## TaVW4Ga2 intermetallic (space group P-4m2)
DFT (r2SCAN) results
conventional cell volume: 122.2 Å³
number of atoms in the cell: 8
volume per atom: 15.28 Å³

## SiSe2 (silicon diselenide) (space group P3_221)
DFT-LDA results
conventional cell volume: 215.9 Å³
number of formula units Z: 3

## Ag1 B1 Ge4 N4 (space group P-43m)
PET-OMAD-S (machine-learned potential) results
conventional cell volume (Z = 1): 299.6 Å³

## VNiSi (space group P-62m)
AM05 results
remark: not the ground state; doubtful
conventional cell volume: 106.6 Å³
number of atoms in the cell: 9

## strontium lead nitride Sr9Pb3N2 (space group P-3m1)
DFT (r2SCAN) results
conventional cell volume (Z = 1): 445.3 Å³

## B82-Zr2Al (space group P6_3/mmc)
DFT (PBEsol) results
conventional cell volume: 119.8 Å³
number of atoms in the cell: 6

## C12H16CdN2O8 (space group C2/m)
HSE06+D3(BJ) results
conventional cell volume (Z = 2): 752.6 Å³

## As1 Pd2 Te1 (space group P2_1/c)
DFT (r2SCAN) results
conventional cell volume: 315.4 Å³
number of formula units Z: 4
volume per atom: 19.71 Å³

## YbPbS2 (space group R-3m)
SevenNet-0 (machine-learned potential) results
conventional cell volume (hexagonal axes, 12 atoms): 302.6 Å³

## Suzuki phase Na6MnCl8
DFT (PBEsol) results
conventional cell volume (60 atoms): 1385 Å³

## C1 Mg2 N1 Ti4 (space group P-3m1)
PET-MAD-S 1.6 (machine-learned potential) results
conventional cell volume: 118.7 Å³
number of atoms in the cell: 8

## cadmium yttrium selenide CdY4Se7 (space group Cm)
DFT (PBEsol) results
conventional cell volume (24 atoms): 593.8 Å³